Q: What does r2SCAN give for TaCoB2 [Pnma]?
A: The D(EF) with spin-orbit interaction is 0.33 per eV per atom and the E_coh (SOC) is 6.74 eV per atom.

Q: What does r2SCAN give for orthorhombic Gd1 H8 Pu2 [Immm]?
A: The D(EF) with spin-orbit interaction is 0.41 per eV per atom.